DFT results

Crystal  Symmetry  Functional  Result
tetragonal K2ZrWN4  I-4, #82  r2SCAN shifted to the HSE06 gap  ordinary-ray index of refraction at a wavelength of 589 nm 2.39; refractive index along the c axis at 589 nm 2.40
CeFe2F8  Cm  r2SCAN+U shifted to the HSE06 gap  refractive index at 589 nm for light polarized along b 1.12; RI (λ = 589 nm, ⊥ ab plane) 1.29; index of refraction along a at a wavelength of 589 nm 1.53